At the r2SCAN + spin-orbit coupling level, holes in the valence band of LiNbO3-type ZnGeO$_3$ in R3c shows a Seebeck coefficient S at T = 300 K and doping concentration 1e+18 cm⁻³ of 723 μV/K, a Seebeck coefficient S at T = 300 K and doping concentration 1e+19 cm⁻³ of 525 μV/K, a Seebeck coefficient S at T = 300 K and doping concentration 1e+20 cm⁻³ of 328 μV/K and a Seebeck coefficient S at T = 300 K and doping concentration 1e+21 cm⁻³ of 141 μV/K.
At the r2SCAN + spin-orbit coupling level, holes in Bi2Ge3Se6 in R3m (remark: The undoped crystal's own electrons and holes change the coefficient by 10 μV/K or more up to 10²⁰ per cm³ at 300 K, up to 10²¹ at 600 K and up to 10²¹ at 900 K, and the second set's often at heavier doping and lower temperature too. Those values, of which some even have their sign reversed, hang on the overlap, and on giving electrons and holes the same relaxation time. r2SCAN can close a real gap. HSE06 gives these bands no gap) shows a Seebeck coefficient S at T = 300 K and doping concentration 1e+18 cm⁻³ of -2 μV/K, a Seebeck coefficient S at T = 300 K and doping concentration 1e+19 cm⁻³ of -2 μV/K and a Seebeck coefficient S at T = 300 K and doping concentration 1e+21 cm⁻³ of 2 μV/K.
At the r2SCAN + spin-orbit coupling level, conduction electrons in Li$_2$In$_2$GeS$_6$ in Cc shows a Seebeck coefficient S at T = 300 K and doping concentration 1e+18 cm⁻³ of -392 μV/K, a Seebeck coefficient S at T = 300 K and doping concentration 1e+19 cm⁻³ of -202 μV/K and a Seebeck coefficient S at T = 300 K and doping concentration 1e+20 cm⁻³ of -65 μV/K.
According to HSE06 + spin-orbit coupling, conduction electrons in LiYSe$_2$ in R$\bar{3}$m has a Seebeck coefficient S at T = 300 K and doping concentration 1e+18 cm⁻³ of -507 μV/K, a Seebeck coefficient S at T = 300 K and doping concentration 1e+19 cm⁻³ of -311 μV/K, a Seebeck coefficient S at T = 300 K and doping concentration 1e+20 cm⁻³ of -134 μV/K and a Seebeck coefficient S at T = 300 K and doping concentration 1e+21 cm⁻³ of -35 μV/K.
At the HSE06 level, holes in the valence band of LiNdGe in P$\bar{6}$2m shows a Seebeck coefficient S at T = 300 K and doping concentration 1e+18 cm⁻³ of -31 μV/K, a Seebeck coefficient S at T = 300 K and doping concentration 1e+20 cm⁻³ of 76 μV/K and a Seebeck coefficient S at T = 300 K and doping concentration 1e+21 cm⁻³ of 56 μV/K.
At the r2SCAN + spin-orbit coupling level, holes in InAlSb2 in I-42d (remark: The undoped crystal's own electrons and holes change the coefficient by 10 μV/K or more up to 10¹⁸ per cm³ at 900 K, and the second set's often at heavier doping and lower temperature too. Those values hang on the gap, and on giving electrons and holes the same relaxation time. r2SCAN usually makes a gap too narrow. HSE06 gives these bands a gap of 1.15 eV) shows a Seebeck coefficient S at T = 300 K and doping concentration 1e+18 cm⁻³ of 418 μV/K, a Seebeck coefficient S at T = 300 K and doping concentration 1e+19 cm⁻³ of 227 μV/K, a Seebeck coefficient S at T = 300 K and doping concentration 1e+20 cm⁻³ of 81 μV/K and a Seebeck coefficient S at T = 300 K and doping concentration 1e+21 cm⁻³ of 26 μV/K.
According to r2SCAN + spin-orbit coupling, holes in SrPS4 in P-1 has a Seebeck coefficient S at T = 300 K and doping concentration 1e+18 cm⁻³ of 500 μV/K, a Seebeck coefficient S at T = 300 K and doping concentration 1e+19 cm⁻³ of 305 μV/K, a Seebeck coefficient S at T = 300 K and doping concentration 1e+20 cm⁻³ of 137 μV/K and a Seebeck coefficient S at T = 300 K and doping concentration 1e+21 cm⁻³ of 37 μV/K.
At the r2SCAN + spin-orbit coupling level, conduction electrons in BaCaMgAsP in Cmc2$_1$ shows a Seebeck coefficient S at T = 300 K and doping concentration 1e+18 cm⁻³ of -401 μV/K, a Seebeck coefficient S at T = 300 K and doping concentration 1e+19 cm⁻³ of -211 μV/K, a Seebeck coefficient S at T = 300 K and doping concentration 1e+20 cm⁻³ of -69 μV/K and a Seebeck coefficient S at T = 300 K and doping concentration 1e+21 cm⁻³ of -34 μV/K.
According to r2SCAN + spin-orbit coupling, holes in Ba2CdAs2 in Cmc21 (remark: The undoped crystal's own electrons and holes change the coefficient by 10 μV/K or more up to 10¹⁸ per cm³ at 900 K, and the second set's often at heavier doping and lower temperature too. Those values hang on the gap, and on giving electrons and holes the same relaxation time. r2SCAN usually makes a gap too narrow. HSE06 gives these bands a gap of 1.03 eV) has a Seebeck coefficient S at T = 300 K and doping concentration 1e+18 cm⁻³ of 407 μV/K, a Seebeck coefficient S at T = 300 K and doping concentration 1e+19 cm⁻³ of 221 μV/K, a Seebeck coefficient S at T = 300 K and doping concentration 1e+20 cm⁻³ of 93 μV/K and a Seebeck coefficient S at T = 300 K and doping concentration 1e+21 cm⁻³ of 37 μV/K.
At the HSE06 + spin-orbit coupling level, electrons in AgZnF3 in Pm-3m shows a Seebeck coefficient S at T = 300 K and doping concentration 1e+18 cm⁻³ of -392 μV/K, a Seebeck coefficient S at T = 300 K and doping concentration 1e+19 cm⁻³ of -203 μV/K and a Seebeck coefficient S at T = 300 K and doping concentration 1e+20 cm⁻³ of -63 μV/K.
According to r2SCAN + spin-orbit coupling, conduction electrons in Y$_2$Te$_4$O$_{11}$ in C2/c has a Seebeck coefficient S at T = 300 K and doping concentration 1e+18 cm⁻³ of -680 μV/K, a Seebeck coefficient S at T = 300 K and doping concentration 1e+19 cm⁻³ of -482 μV/K, a Seebeck coefficient S at T = 300 K and doping concentration 1e+20 cm⁻³ of -286 μV/K and a Seebeck coefficient S at T = 300 K and doping concentration 1e+21 cm⁻³ of -105 μV/K.
According to HSE06 + spin-orbit coupling, holes in the valence band of BaSrGeO$_4$ in P2$_1$2$_1$2$_1$ (remark: The holes are so heavy that they may hop rather than move in bands, which the calculation assumes) has a Seebeck coefficient S at T = 300 K and doping concentration 1e+18 cm⁻³ of 746 μV/K, a Seebeck coefficient S at T = 300 K and doping concentration 1e+19 cm⁻³ of 547 μV/K, a Seebeck coefficient S at T = 300 K and doping concentration 1e+20 cm⁻³ of 350 μV/K and a Seebeck coefficient S at T = 300 K and doping concentration 1e+21 cm⁻³ of 158 μV/K.
At the HSE06 + spin-orbit coupling level, holes in the valence band of Sr$_3$Al$_2$As$_4$ in C2/c shows a Seebeck coefficient S at T = 300 K and doping concentration 1e+18 cm⁻³ of 385 μV/K, a Seebeck coefficient S at T = 300 K and doping concentration 1e+19 cm⁻³ of 198 μV/K, a Seebeck coefficient S at T = 300 K and doping concentration 1e+20 cm⁻³ of 67 μV/K and a Seebeck coefficient S at T = 300 K and doping concentration 1e+21 cm⁻³ of 15 μV/K.
According to HSE06 + spin-orbit coupling, conduction electrons in GaBF$_4$ in Pnma has a Seebeck coefficient S at T = 300 K and doping concentration 1e+18 cm⁻³ of -535 μV/K, a Seebeck coefficient S at T = 300 K and doping concentration 1e+19 cm⁻³ of -339 μV/K, a Seebeck coefficient S at T = 300 K and doping concentration 1e+20 cm⁻³ of -156 μV/K and a Seebeck coefficient S at T = 300 K and doping concentration 1e+21 cm⁻³ of -53 μV/K.
At the r2SCAN + spin-orbit coupling level, conduction electrons in ZrP$_2$O$_7$ in Pa$\bar{3}$ shows a Seebeck coefficient S at T = 300 K and doping concentration 1e+18 cm⁻³ of -608 μV/K, a Seebeck coefficient S at T = 300 K and doping concentration 1e+19 cm⁻³ of -410 μV/K, a Seebeck coefficient S at T = 300 K and doping concentration 1e+20 cm⁻³ of -220 μV/K and a Seebeck coefficient S at T = 300 K and doping concentration 1e+21 cm⁻³ of -71 μV/K.
At the r2SCAN + spin-orbit coupling level, holes in the valence band of Mg$_3$MoN$_4$ in C2/m shows a Seebeck coefficient S at T = 300 K and doping concentration 1e+18 cm⁻³ of 501 μV/K, a Seebeck coefficient S at T = 300 K and doping concentration 1e+19 cm⁻³ of 306 μV/K, a Seebeck coefficient S at T = 300 K and doping concentration 1e+20 cm⁻³ of 130 μV/K and a Seebeck coefficient S at T = 300 K and doping concentration 1e+21 cm⁻³ of 35 μV/K.